1. In3BSb4 in P-43m: DFT-PBEsol (remark: without LO-TO splitting) top optical phonon 450 cm-1
2. AlB2N2P in P3m1: DFT-PBE (remark: without LO-TO splitting) top optical phonon 1033 cm-1